Computed values

Sc2MoRh9 (No. 123) by r²SCAN → field gradient Vzz (Sc) 0.44 ×10²¹ V/m², field gradient's asymmetry (Sc) 0.00, quadrupole coupling size (Sc) 2.33 MHz, highest NQR line (Sc) 0.499 MHz, field gradient Vzz (Mo) -0.48 ×10²¹ V/m², field gradient's asymmetry (Mo) 0.00
Zr2CoAu (No. 123) by r²SCAN → formation energy -0.4 eV/atom
ErWO4Br (No. 2) by r2SCAN shifted to the HSE06 gap (remark: 4f levels left out) → onset of direct absorption at 1 per μm 4.59 eV, computed onset above band gap 0.89 eV, onset of direct absorption at 10 per μm 5.14 eV, direct absorption at 589 nm 0.00 per μm, efficiency of an ideal solar cell 0.5 μm thick by direct absorption 0.0 %
B2 ScIr (No. 221) by HSE06+SOC → undoped Seebeck coefficient (300 K) 15 μV/K, undoped Seebeck coefficient (600 K) 27 μV/K, undoped Seebeck coefficient (900 K) 24 μV/K
Sr4Mn2O7 (P21/c) by r2SCAN+U → volume 14 Å³/atom
InGaO3 (No. 148) by r²SCAN → density 6.94 g/cm³, energy above competing phases 44 meV/atom, cohesive energy 4.68 eV/atom
ZnIn2Te3Se (No. 1), tin atom occupying an indium lattice site, 1a site (0.24, 0.76, 0.48), most favorable growth conditions for the defect by r2SCAN+rVV10 with HSE06 band edges → formation energy with Fermi level in mid gap 0.61 eV
ZrTiSbP (No. 186) by r²SCAN → shear modulus 74.7 GPa, Young's modulus 186 GPa, Poisson ratio 0.24, density 6.17 g/cm³, hydrostatic bulk modulus 120 GPa, universal anisotropy index 0.63
Sr2Pt3AgZn4 (P-4m2) by r²SCAN → field gradient Vzz (Sr) -1.79 ×10²¹ V/m², field gradient's asymmetry (Sr) 0.89, quadrupole coupling size (Sr) 13.2 MHz, highest NQR line (Sr) 2.05 MHz, field gradient Vzz (Ag) 11.5 ×10²¹ V/m², field gradient's asymmetry (Ag) 0.00
LiGeF5 (No. 15) by r²SCAN → mean Bader charge (Li) 0.92 e, mean Bader charge (Ge) 2.83 e, mean Bader charge (F) -0.75 e
AgAs2O6 (No. 15) by r²SCAN → electron density of states mass 5.0 m_e, effective density of conduction states at 300 K 2.8e+20 per cm³, distance to the next conduction band of its spin 0.03 eV, hole mass 3.1 m_e, hole density of states mass 5.0 m_e, effective density of valence states at 300 K 2.8e+20 per cm³
ZnInGaO4 (No. 160), cobalt atom occupying an indium lattice site by r2SCAN with HSE06 band edges → unpaired electrons (charge +1) 1, unpaired electrons (charge 0) 0.00, unpaired electrons (charge -1) 3
Y3GaS6 (No. 36), vanadium atom occupying a gallium lattice site by r2SCAN with HSE06 band edges → zero phonon line (electron capture at charge +1) 2.00 eV, relaxation energy (electron capture at charge +1) 0.50 eV, mean phonon energy (electron capture at charge +1) 36 meV, lower bound on the Huang Rhys factor (electron capture at charge +1) 13.8, classical barrier to nonradiative capture (electron capture at charge +1) 1.12 eV, emission peak if radiative (electron capture at charge +1) 1.50 eV
LaTeF (No. 194) by PBEsol → elastic constant C13 42.16 GPa, elastic constant C33 113.4 GPa, elastic constant C44 45.43 GPa, Poisson's ratio (Hill average) 0.270, longitudinal speed of sound in a polycrystal 4.386 km/s, transverse speed of sound in a polycrystal 2.463 km/s
FeCo2 (No. 12) by r²SCAN → shear modulus 115 GPa, Young's modulus 288 GPa, Poisson ratio 0.26, density 8.54 g/cm³, hydrostatic bulk modulus 198 GPa, universal anisotropy index 0.67
Ca5Sm2Rh (No. 166) by r²SCAN → volume 39 Å³/atom
Cu2HgGeSeTe3 (No. 8), +1.2% isotropic strain within the (001) plane by PBEsol → volume 27 Å³/atom
HfNbMo (No. 38) by r²SCAN → mean Bader basin volume (Hf) 16.1 Å³, mean Bader basin volume (Nb) 19.3 Å³, mean Bader basin volume (Mo) 21.0 Å³
austenite Mn2NiGa by r²SCAN → states at the Fermi level per eV per atom of its element (Mn 3d) 0.47, states at the Fermi level per eV per atom of its element (Ni 3d) 0.51, states at the Fermi level per eV per atom of its element (Ga 4s) 0.039, states at the Fermi level per eV per atom of its element (Ga 4p) 0.28
La3Ti4O12 (Pnma) by r2SCAN+U → magnetisation 0.050 T
Ti3Bi2 (No. 166) by r²SCAN → lowest optical phonon at the zone centre (negative if imaginary) 71.21 cm⁻¹
V3Cr3Sn2 (No. 155) by r²SCAN → mean Bader charge (V) 0.52 e, mean Bader charge (Cr) 0.20 e, mean Bader charge (Sn) -1.08 e
amorphous Ge23In12Se65 by r2SCAN+rVV10 (remark: a learned potential made the glass; its conductivities tend to be high) → Cahill-Pohl minimum thermal conductivity at 300 K 0.28 W/(m K), Cahill-Pohl minimum thermal conductivity at high temperature 0.29 W/(m K), longitudinal speed of sound 2.40 km/s, transverse speed of sound 1.30 km/s
KZn4Sb3O12 (No. 146) by r2SCAN shifted to the HSE06 gap → onset of direct absorption at 1 per μm 3.93 eV, computed onset above band gap 0.23 eV, onset of direct absorption at 10 per μm 4.88 eV, direct absorption at 589 nm 0.00 per μm, efficiency of an ideal solar cell 0.5 μm thick by direct absorption 0.1 %